First-principles data

compound & symmetry & theory & result \\
\hline
Ti2MoCN2 & I4mm, no. 107 & DFT (PBEsol) & volume of the conventional unit cell 116.0 Å³; number of formula units Z 2; volume per atom 9.670 Å³ \\
Re3Se4Cl & P-1 & PBE+D3(BJ) & volume of the conventional unit cell (16 atoms) 349.1 Å³ \\
Mg$_{14}$NiZr & #187 & DFT (r2SCAN) & volume of the conventional unit cell 339.7 Å³; number of formula units Z 1; volume per atom 21.23 Å³ \\
ZrO2 & P42/nmc & r²SCAN+SOC & volume of the conventional unit cell 67.81 Å³; number of formula units Z 2; volume per atom 11.30 Å³ \\